DFT results

compound & space group & theory & result \\
\hline
orthorhombic GaRhRuSc & Pmmm & r²SCAN & mean Bader basin volume (Sc) 9.2 Å³; mean Bader basin volume (Ru) 18.5 Å³; mean Bader basin volume (Rh) 18.4 Å³; mean Bader basin volume (Ga) 12.8 Å³ \\
rhombohedral Al$_2$Br$_8$NaRb & R-3 & r2SCAN+rVV10 & mean Bader basin volume (Rb) 30.8 Å³; mean Bader basin volume (Na) 9.8 Å³; mean Bader basin volume (Al) 5.3 Å³; mean Bader basin volume (Br) 40.8 Å³ \\
orthorhombic Cl$_3$MgTl & Pnma & r2SCAN+rVV10 & mean Bader basin volume (Tl) 28.3 Å³; mean Bader basin volume (Mg) 5.5 Å³; mean Bader basin volume (Cl) 29.1 Å³ \\
cubic Cl$_6$Fr$_2$Tc & Fm-3m & r2SCAN+rVV10 & mean Bader basin volume (Fr) 39.2 Å³; mean Bader basin volume (Tc) 12.3 Å³; mean Bader basin volume (Cl) 30.3 Å³ \\
trigonal CoLiSe$_2$ & P-3m1 & r²SCAN & mean Bader basin volume (Li) 3.7 Å³; mean Bader basin volume (Co) 10.4 Å³; mean Bader basin volume (Se) 26.2 Å³ \\
tetragonal CrFeZn$_2$ & P4mm & r²SCAN & mean Bader basin volume (Cr) 12.7 Å³; mean Bader basin volume (Fe) 13.3 Å³; mean Bader basin volume (Zn) 13.7 Å³ \\
monoclinic Cs$_3$Te$_3$Ti & C2/m & r2SCAN+rVV10 & mean Bader basin volume (Cs) 41.6 Å³; mean Bader basin volume (Ti) 13.8 Å³; mean Bader basin volume (Te) 57.4 Å³ \\
monoclinic C$_8$H$_2$ClIN$_2$S$_2$Se$_2$ & Pc & r2SCAN+rVV10 & mean Bader basin volume (C) 9.7 Å³; mean Bader basin volume (H) 6.5 Å³; mean Bader basin volume (N) 16.3 Å³; mean Bader basin volume (Se) 27.9 Å³; mean Bader basin volume (S) 23.9 Å³; mean Bader basin volume (I) 39.5 Å³ \\
monoclinic Bi$_2$BrS$_4$Sb & C2/m & r2SCAN+rVV10 & mean Bader basin volume (Bi) 21.8 Å³; mean Bader basin volume (Sb) 20.1 Å³; mean Bader basin volume (S) 25.3 Å³; mean Bader basin volume (Br) 31.4 Å³ \\
Ni2In-type F$_2$Sr & - & r²SCAN & mean Bader basin volume (Sr) 15.8 Å³; mean Bader basin volume (F) 13.1 Å³ \\
tetragonal Pd$_9$TaZn$_2$ & P4/mmm & r²SCAN & mean Bader basin volume (Ta) 12.5 Å³; mean Bader basin volume (Pd) 15.8 Å³; mean Bader basin volume (Zn) 11.5 Å³ \\
monoclinic F$_4$OZn$_3$ & Cc & r²SCAN & mean Bader basin volume (Zn) 9.3 Å³; mean Bader basin volume (O) 14.9 Å³; mean Bader basin volume (F) 12.5 Å³ \\
triclinic Ga$_2$Sc$_{13}$ & P-1 & r²SCAN & mean Bader basin volume (Sc) 20.7 Å³; mean Bader basin volume (Ga) 36.1 Å³ \\
tetragonal AgCuY$_2$ & P4/mmm & r²SCAN & mean Bader basin volume (Y) 17.0 Å³; mean Bader basin volume (Cu) 26.2 Å³; mean Bader basin volume (Ag) 29.3 Å³ \\
tetragonal Ca$_2$MnP$_3$Pt$_7$ & I-4m2 & r²SCAN & mean Bader basin volume (Ca) 12.2 Å³; mean Bader basin volume (Mn) 10.2 Å³; mean Bader basin volume (Pt) 19.9 Å³; mean Bader basin volume (P) 14.7 Å³ \\
monoclinic Ag$_6$GaSr$_2$Zn & C2/m & r²SCAN & mean Bader basin volume (Sr) 21.5 Å³; mean Bader basin volume (Ag) 25.5 Å³; mean Bader basin volume (Zn) 18.9 Å³; mean Bader basin volume (Ga) 21.3 Å³ \\
orthorhombic La$_2$NiSn$_3$ & Pmm2 & r²SCAN & mean Bader basin volume (La) 24.8 Å³; mean Bader basin volume (Ni) 20.5 Å³; mean Bader basin volume (Sn) 30.9 Å³ \\
rhombohedral Cs$_4$ScTe$_8$Y$_3$ & R-3m & r2SCAN+rVV10 & mean Bader basin volume (Cs) 39.5 Å³; mean Bader basin volume (Y) 16.6 Å³; mean Bader basin volume (Sc) 12.5 Å³; mean Bader basin volume (Te) 48.6 Å³ \\
cubic Cu$_3$O$_4$P & P-43m & r²SCAN & mean Bader basin volume (Cu) 13.0 Å³; mean Bader basin volume (P) 2.8 Å³; mean Bader basin volume (O) 11.9 Å³ \\
cubic Pt$_4$Sn$_{12}$Y & Im-3 & r²SCAN & mean Bader basin volume (Y) 20.3 Å³; mean Bader basin volume (Pt) 25.0 Å³; mean Bader basin volume (Sn) 25.0 Å³ \\
Na2AgMnBr5 & Cmc21 & r2SCAN+U+rVV10 & mean Bader basin volume (Na) 10.4 Å³; mean Bader basin volume (Ag) 21.5 Å³; mean Bader basin volume (Mn) 12.9 Å³; mean Bader basin volume (Br) 36.2 Å³ \\
monoclinic BaF$_6$W & C2/m & r2SCAN+U & mean Bader basin volume (Ba) 23.3 Å³; mean Bader basin volume (W) 11.6 Å³; mean Bader basin volume (F) 14.3 Å³ \\
Sc2IrSi2 & P4/mbm & r²SCAN & mean Bader basin volume (Sc) 10.9 Å³; mean Bader basin volume (Ir) 25.8 Å³; mean Bader basin volume (Si) 17.5 Å³ \\
trigonal CsF$_6$KPu & P-31c & r2SCAN+U & mean Bader basin volume (Cs) 38.3 Å³; mean Bader basin volume (K) 20.1 Å³; mean Bader basin volume (Pu) 16.7 Å³; mean Bader basin volume (F) 18.8 Å³ \\